First-principles data

Task: estimate the r²SCAN result for Y3Rh2Au3 (P-62m).
Answer: volume of the unit cell (8 atoms) 165.3 Å³

Q: What does r2SCANh give for Y2Fe14B (P42/mnm)?
A: The cell volume (Z = 4) is 937.0 Å³.

Q: What does PBE give for NaCl-type SnSb?
A: The unit-cell volume is 236.3 Å³ and the number of atoms in the cell is 8.

Q: What does r²SCAN give for CaLa3C6 (R3c)?
A: The cell volume V (hexagonal axes) is 1023 Å³ and the number of formula units Z is 6.

Task: estimate the optB88-vdW result for MgHg4SeTe4 (R3m).
Answer: volume of the conventional unit cell (hexagonal axes, 30 atoms) 1068 Å³

Task: estimate the r²SCAN result for CoPt (I4_1/amd).
Answer: unit-cell volume (8 atoms) 106.9 Å³

Q: What does vdW-DF-cx give for YAG (Y3Al5O12)?
A: The unit cell volume (160 atoms) is 1734 Å³ and the volume per atom is 10.84 Å³.

Q: What does rSCAN give for B2 NiAl?
A: The unit cell volume is 23.39 Å³ and the number of formula units Z is 1.